Calculated properties

## RuRhInSn (space group F-43m, no. 216)
PBEsol results
cell volume V: 260.5 Å³
number of formula units Z: 4

## K₂InLiTeSe (space group I2₁2₁2₁, no. 24)
Hartree-Fock results
remark: doubtful: it relaxed to a cell whose proportions differ from the given one's by over 8%
cell volume V (Z = 4): 910.2 Å³

## tetragonal PbTiO₃
r2SCAN results
cell volume V: 66.22 Å³
number of formula units Z: 1
volume per atom: 13.24 Å³

## ordered Mg₀.₂₅Cd₁.₇₅C (space group P-43m, no. 215)
HSE06 results
cell volume V: 191.9 Å³
number of atoms in the cell: 12

## LaAuAl₆ (space group P4/mmm, no. 123)
r2SCAN results
cell volume V (8 atoms): 160.2 Å³

## K2NiF4-type Sr₂CrO₄
PBEsol results
cell volume V: 176.2 Å³
number of atoms in the cell: 14

## PbZnSSe (space group P3m1)
PET-OMat-S (machine-learned potential) results
cell volume V: 117.1 Å³
number of atoms in the cell: 4

## Pd₇Bi (space group Fm-3m, no. 225)
r2SCAN results
cell volume V (Z = 4): 511.7 Å³
volume per atom: 15.99 Å³

## SrAuAl4 (space group Cmcm)
r2SCAN results
cell volume V: 486.2 Å³
number of formula units Z: 4

## LuCoIrGe₂ (space group I-4m2, no. 119)
r2SCAN results
cell volume V: 162.0 Å³
number of atoms in the cell: 10

## Ru₄Ni₃ (space group I4/mmm, no. 139)
r2SCAN results
cell volume V (14 atoms): 173.0 Å³

## RuCu₂ (space group I4/mmm, no. 139)
PBEsol results
cell volume V: 72.77 Å³
number of atoms in the cell: 6
volume per atom: 12.13 Å³

## ordered In₀.₇₅Al₀.₂₅P (space group P3m1, no. 156)
GFN1-xTB (tight binding) results
cell volume V (8 atoms): 201.3 Å³

## GaSbSe (space group Pbam)
r²SCAN+D4 results
cell volume V (Z = 8): 669.8 Å³

## Nd₃Ni₇B₂ (space group P6₃/mmc, no. 194)
r2SCAN results
cell volume V (Z = 2): 331.2 Å³
volume per atom: 13.80 Å³

## LaY2C3O9F3 (space group Amm2)
LDA results
cell volume V (Z = 2): 390.7 Å³